Computed values

LiSbF6 in Fm-3m / r2SCAN+D3(BJ)-ATM / unit-cell volume (32 atoms) 469.6 Å³
trirutile VTa2O6 / DFT-PBEsol (remark: not the ground state) / unit cell volume 203.3 Å³ / number of atoms in the cell 18
CoTaScSi2 in C2/m / SevenNet-l3i5 (machine-learned potential) / volume of the conventional unit cell (20 atoms) 299.8 Å³
PtTaTe3 in C2/m / r2SCAN+rVV10 / conventional cell volume 1044 Å³ / number of atoms in the cell 40 / volume per atom 26.10 Å³